First-principles data

SrPtSi3 (#107); DFT (r2SCAN); total magnetic moment per formula unit: 0.00 μB
Na3CuC4 (R-3m); DFT (r2SCAN); total magnetic moment per formula unit: 0.00 μB